Simulation summary

PrCu2Ge2 (I4/mmm) | SevenNet-l3i5 (machine-learned potential) | cell volume (10 atoms) 179.5 Å³
BiP₂O₆F (P2₁) | r2SCAN+rVV10 | cell volume (Z = 2) 286.0 Å³
magnesium tin hydride (MgSnH₃) (Cmcm) | PBEsol | cell volume (Z = 4) 240.5 Å³
Na2AuSn (F-43m) | PBEsol | cell volume 335.4 Å³ | number of atoms in the cell 16
AuNi2In (F222) | SevenNet-0 (machine-learned potential) | cell volume (16 atoms) 241.5 Å³
Co-Rh compound CoRh (P4/mmm) | r2SCAN | cell volume (Z = 1) 25.48 Å³
IrPt5Cu4 (P4/mmm) | PET-OMat-S (machine-learned potential) | cell volume 140.7 Å³ | number of formula units Z 1
Al₂PS (P4/mmm) | r2SCAN | cell volume (4 atoms) 65.72 Å³ | volume per atom 16.43 Å³
silver indium selenide (AgInSe₂) (P4₂/m) | PBEsol (remark: doubtful: it relaxed to a cell whose proportions differ from the given one's by over 8%) | cell volume 254.8 Å³ | number of atoms in the cell 8 | volume per atom 31.85 Å³
double perovskite Ba₂CoWO₆ | PET-OMat-S (machine-learned potential) | cell volume 557.6 Å³ | number of atoms in the cell 40 | volume per atom 13.94 Å³
LiTaO2 (P63/mmc) | HSE06 | cell volume (8 atoms) 75.60 Å³
Na2HgF4 (C2/m) | PBEsol | cell volume (14 atoms) 210.6 Å³
Sn3Ge5 (P-43m) | revTPSS | cell volume 219.8 Å³ | number of formula units Z 1
Rh3Pt (I4/mmm) | LDA | cell volume 109.0 Å³ | number of formula units Z 2
ordered HgS₀.₆Se₀.₄ (I4̄m2) | PET-OMAD-S (machine-learned potential) | cell volume (20 atoms) 533.6 Å³
thenardite-type Ag₂SO₄ | MACE-MPA-0 (machine-learned potential) | cell volume (56 atoms) 819.4 Å³
KLiSO₄ (F4̄3m) | r2SCAN | cell volume 442.1 Å³ | number of atoms in the cell 28
Ir-Co-Ni compound IrCo₅Ni₄ (P3m1) | MACE-MPA-0 (machine-learned potential) | cell volume (10 atoms) 114.8 Å³
Hg₂SO₄ (P2/c) | vdW-DF3-opt2 | cell volume 237.6 Å³ | number of atoms in the cell 14
cesium sodium cadmium selenide (CsNaCdSe₂) (I4̄m2) | r2SCAN | cell volume 309.7 Å³ | number of atoms in the cell 10
ordered Zr₀.₅Ti₀.₅S₂ (P3̄m1) | r2SCAN+D3(BJ) | cell volume (6 atoms) 125.3 Å³ | volume per atom 20.89 Å³
Zr₂O₂SeS (P4/nmm) | r2SCAN+rVV10 | cell volume (Z = 2) 171.6 Å³
KNa7Mn2O6 (C2/m) | PBE+U | cell volume 543.4 Å³ | number of atoms in the cell 32
B20 RuGe (P213) | r2SCAN | cell volume 114.5 Å³ | number of atoms in the cell 8 | volume per atom 14.31 Å³